Computed values

| Compound | Space group | Method | Remark | Magnetic moment [μB/formula unit] |
|---|---|---|---|---|
| MnCu3 | I4/mmm | r²SCAN | - | 0.00 |
| Ti2CoAl3 | Cmmm | r²SCAN | another spin order may be lower | 2.09 |
| manganous ferrite | P-1 | r2SCAN+U | - | 4.00 |
| InAlO₃ | P6₃/mmc | r2SCAN+rVV10 | - | 0.00 |